Simulation summary

r2SCAN + spin-orbit coupling predicts that n-type conduction in rhombohedral Y3Mg2Sb3O14 (space group R-3m) has a Seebeck coefficient at 300 K (doping 1e+18 per cm³) of -381 μV/K, a Seebeck coefficient at 300 K (doping 1e+19 per cm³) of -192 μV/K and a Seebeck coefficient at 300 K (doping 1e+20 per cm³) of -59 μV/K.
HSE06 + spin-orbit coupling predicts that p-type transport in monoclinic Sr2Sb2O2Se3 (space group C2/m) has a Seebeck coefficient at 300 K (doping 1e+18 per cm³) of 408 μV/K, a Seebeck coefficient at 300 K (doping 1e+19 per cm³) of 218 μV/K, a Seebeck coefficient at 300 K (doping 1e+20 per cm³) of 83 μV/K and a Seebeck coefficient at 300 K (doping 1e+21 per cm³) of 31 μV/K.